| crystal | symmetry | experimental value | method | result |
|---|---|---|---|---|
| CaAl2Te4 | P4/nbm | - | r2SCAN+rVV10 | formation energy relative to the convex hull 7 meV/atom; crystal binding energy relative to isolated atoms 3.74 eV/atom; mass density 4.59 g/cm3; E_form (SOC) -0.909 eV/atom |
| Rb4GeTcS6 | P1 | - | r2SCAN+rVV10 | formation energy relative to the convex hull 61 meV/atom; crystal binding energy relative to isolated atoms 3.77 eV/atom; mass density 3.25 g/cm3 |
| HfZrSeS₅ | No. 6 | - | r2SCAN+rVV10 | formation energy relative to the convex hull 10 meV/atom; crystal binding energy relative to isolated atoms 5.23 eV/atom; mass density 4.96 g/cm3; E_form (SOC) -1.385 eV/atom |
| BaSb | No. 61 | - | r2SCAN+rVV10 | formation energy relative to the convex hull 57 meV/atom; crystal binding energy relative to isolated atoms 3.68 eV/atom; mass density 5.17 g/cm3; E_form (SOC) -1.169 eV/atom |
| C₁₁H₁₆N₂O₂S | No. 2 | - | r2SCAN+rVV10 | formation energy relative to the convex hull 195 meV/atom; crystal binding energy relative to isolated atoms 4.57 eV/atom; mass density 1.48 g/cm3 |
| Suzuki-phase Na₆FeCl₈ | - | - | r2SCAN+U | formation energy relative to the convex hull 0.0 meV/atom; mass density 2.29 g/cm3 |
| K₂Li₂CeS₄ | No. 12 | - | r²SCAN | formation energy relative to the convex hull 7 meV/atom; crystal binding energy relative to isolated atoms 4.02 eV/atom; mass density 2.82 g/cm3 |
| K3CePu2S6 | C2/m | - | r2SCAN+rVV10 | formation energy relative to the convex hull 0.0 meV/atom; crystal binding energy relative to isolated atoms 4.78 eV/atom; mass density 4.77 g/cm3; E_form (SOC) -2.018 eV/atom |
| ABW-type LiZnPO₄·H₂O | - | density = 2.86 g/cm³ (zeolite ABW type, powder, 298 K, calculated from X-ray cell, X-ray Rietveld refinement) | r²SCAN | formation energy relative to the convex hull 11 meV/atom; crystal binding energy relative to isolated atoms 4.47 eV/atom; mass density 2.88 g/cm3 |
| MgUCl₆ | No. 12 | - | r2SCAN+rVV10 | formation energy relative to the convex hull 57 meV/atom; crystal binding energy relative to isolated atoms 4.12 eV/atom; mass density 3.72 g/cm3 |
| La₂Ti₂O₇ | No. 36 | La2Ti2O7 (monoclinic layered perovskite, P21): density = 5.78 g/cm³ (theoretical density from unit cell) | r²SCAN | formation energy relative to the convex hull 7 meV/atom; crystal binding energy relative to isolated atoms 7.01 eV/atom; mass density 5.78 g/cm3 |
| C₁₀H₂₂Cl₄N₂Pd | No. 14 | - | r2SCAN+rVV10 | formation energy relative to the convex hull 67 meV/atom; crystal binding energy relative to isolated atoms 4.11 eV/atom; mass density 1.84 g/cm3 |